Within PBE, fcc platinum is found to have a unit cell volume of 62.74 Å³, a number of atoms in the cell of 4 and a volume per atom of 15.68 Å³.
Sc2SBr2 (space group P3m1) was studied in rev-vdW-DF2, where its unit cell volume (5 atoms) equals 117.6 Å³.
Within r2SCAN, Tm6Ta5C11 (space group R-3m) is found to have a volume of the unit cell (hexagonal axes, 66 atoms) of 852.7 Å³.
PtNiGeSi (space group P2_1/m) was studied in PET-OMat-S (machine-learned potential), where its unit-cell volume (Z = 2) equals 117.2 Å³.